1. CoCu2 (P-3m1, No. 164): PBEsol unit cell volume (3 atoms) 33.23 Å³, volume per atom 11.08 Å³
2. Cu2ZrTeSeS (C2/m): r²SCAN cell volume V 517.2 Å³, number of formula units Z 4
3. Ga2UBr6 (P2_1/c, No. 14): r²SCAN+U volume of the unit cell (Z = 2) 628.7 Å³
4. CaPdO3 (Cmcm, No. 63): r²SCAN cell volume 225.5 Å³, number of atoms in the cell 20
5. Ni3S4 (Fd-3m): PET-OMATPES (a learned potential that was trained on r²SCAN), at its own relaxed structure and not DFT's volume of the conventional unit cell (Z = 8) 828.8 Å³
6. CsLiS (P-6m2, No. 187): PBEsol unit-cell volume 79.62 Å³, number of formula units Z 1
7. Be3TeSe2 (I-4m2): r²SCAN+rVV10 unit cell volume 225.5 Å³, number of atoms in the cell 12
8. Ni4Co4CN (P4/mmm): PBEsol cell volume V 100.2 Å³, number of atoms in the cell 10, volume per atom 10.02 Å³
9. ZnZr2NiIn (Cmmm, No. 65): PBE cell volume V (Z = 4) 367.0 Å³
10. Sc4Ni13C4 (Cmmm): r²SCAN conventional cell volume (42 atoms) 498.1 Å³, volume per atom 11.86 Å³
11. GaP (R-3m): PET-OMAD-S (machine-learned potential) volume of the conventional unit cell (hexagonal axes, 12 atoms) 241.3 Å³
12. Mg2ZnSeS2 (Cmc2_1, No. 36): r²SCAN+rVV10 cell volume (24 atoms) 539.5 Å³
13. MgCu4S4Se (R3m, No. 160): PBEsol unit cell volume (hexagonal axes) 554.4 Å³, number of formula units Z 3
14. CaZn2SiAs (I4mm, No. 107): PET-OMat-S (machine-learned potential) cell volume (10 atoms) 197.6 Å³
15. Al5P2As3 (I-4m2): PET-OMAD-S (machine-learned potential) conventional cell volume 437.6 Å³, number of formula units Z 2, volume per atom 21.88 Å³
16. LaAlNb2O8 (P2, No. 3): HSE06 conventional cell volume (Z = 1) 143.9 Å³
17. In2GaAlAs4 (R3m, No. 160): HSE06 unit-cell volume (hexagonal axes) 615.4 Å³, number of formula units Z 3
18. Tl2Cu3(SeO3)6 (P-1, No. 2): r²SCAN unit cell volume (Z = 1) 419.9 Å³, volume per atom 14.48 Å³
19. BaAu (Pnma, No. 62): PBEsol conventional cell volume 257.7 Å³, number of atoms in the cell 8
20. C54 TiSi2 (Fddd): PBEsol conventional cell volume (Z = 8) 331.1 Å³
21. ordered Hf0.5Ti0.5Nb4 (Cmmm, No. 65): r²SCAN+SOC volume of the unit cell 365.4 Å³, number of atoms in the cell 20
22. Au7Al (Fm-3m, No. 225): PBEsol volume of the conventional unit cell (Z = 4) 537.3 Å³
23. Mn2SSe (C2/m, No. 12): PET-OMat-S (machine-learned potential) unit cell volume 140.5 Å³, number of formula units Z 2, volume per atom 17.56 Å³
24. Hf4ON (P21/c): r²SCAN volume of the unit cell (Z = 2) 183.2 Å³, volume per atom 15.27 Å³
25. TlO(OH) (Pnma, No. 62): r²SCAN+rVV10 cell volume (16 atoms) 185.4 Å³, volume per atom 11.59 Å³
26. TaV2Si6 (C222): MS-PBEl cell volume V 239.2 Å³, number of atoms in the cell 18
27. Nb4CN3 (Fmm2): HSE06 conventional cell volume 345.6 Å³, number of formula units Z 4
28. ZrGa2 (P6/mmm, No. 191): CHGNet 0.3.0 (machine-learned potential) (remark: doubtful: it relaxed to a cell whose proportions differ from the given one's by over 8%) unit cell volume (Z = 1) 54.16 Å³
29. MgCdSn4O6 (P3m1, No. 156): PBE unit cell volume 225.2 Å³, number of formula units Z 1
30. germanium (Cmcm, No. 63): PET-OMAD-S (machine-learned potential) conventional cell volume 593.4 Å³, number of atoms in the cell 24
31. ordered In0.125Ga0.375Al0.5Sb0.875As0.125 (P1, No. 1): PBEsol conventional cell volume 461.7 Å³, number of atoms in the cell 16
32. YAl6BN8 (P3m1, No. 156): PBEsol cell volume 171.3 Å³, number of formula units Z 1, volume per atom 10.70 Å³